Computed values

Formula, Space group, Method, Result
Y2InO4Br, Cmcm, r²SCAN, conventional cell volume (Z = 4) 529.0 Å³; volume per atom 16.53 Å³
Sr2CaRhS6, P21/c, PET-OMat-S (machine-learned potential), conventional cell volume (20 atoms) 456.1 Å³
Y2InP, R-3m, LAK, conventional cell volume (hexagonal axes) 327.9 Å³; number of formula units Z 3; volume per atom 27.32 Å³
HgBeS2, P63mc, PBEsol, conventional cell volume (8 atoms) 153.8 Å³
W2Mo2Si7Ge, I4mm, HSE06, conventional cell volume 323.8 Å³; number of formula units Z 2
CaAu2Sn7, I4/mmm, SevenNet-l3i5 (machine-learned potential), conventional cell volume 536.2 Å³; number of formula units Z 2
FeTa3N6, Pcca, r²SCAN, conventional cell volume (Z = 8) 913.6 Å³
HfNbTi2O8, P-4m2, PBE, conventional cell volume 127.4 Å³; number of formula units Z 1; volume per atom 10.62 Å³